First-principles data

tetragonal Ca2LaP2 (I4mm, no. 107)
functional: r2SCAN
volume of the conventional unit cell (10 atoms): 309.1 Å³

rhombohedral sodium yttrium sulfide (NaYS2) (R-3m, no. 166)
functional: PBE
volume of the conventional unit cell (hexagonal axes, Z = 3): 275.0 Å³

rhombohedral Fe3Al3O8 (R-3m, no. 166)
functional: PBE
volume of the conventional unit cell (hexagonal axes): 422.5 Å³
number of atoms in the cell: 42

tetragonal Sc2ZrZnN (P4/mmm, no. 123)
functional: PET-OMat-S (machine-learned potential)
volume of the conventional unit cell (5 atoms): 86.12 Å³

tetragonal Pb4CdSe5 (I4/mmm, no. 139)
functional: PBEsol
volume of the conventional unit cell: 547.1 Å³
number of atoms in the cell: 20

niccolite (nickel monoarsenide)
functional: MACE-MPA-0 (machine-learned potential)
volume of the conventional unit cell: 58.48 Å³
number of formula units Z: 2

Na4TiO4 (P-1)
functional: r2SCAN
volume of the conventional unit cell: 250.4 Å³
number of atoms in the cell: 18

trigonal La2STeH2 (P-3m1, no. 164)
functional: mBEEF
volume of the conventional unit cell: 122.8 Å³
number of atoms in the cell: 6

MnNi3 (I4/mmm)
functional: SevenNet-l3i5 (machine-learned potential)
volume of the conventional unit cell (16 atoms): 179.4 Å³

tetragonal Ti2MnPt (P4/mmm, no. 123)
functional: r2SCAN
volume of the conventional unit cell: 60.80 Å³
number of formula units Z: 1
volume per atom: 15.20 Å³

trigonal zirconium disulphide (ZrS2) (P-3m1, no. 164)
functional: HSE06+D3
volume of the conventional unit cell: 64.14 Å³
number of atoms in the cell: 3

tetragonal SnGeO4 (I-4m2, no. 119)
functional: HSE06
volume of the conventional unit cell: 143.2 Å³
number of atoms in the cell: 12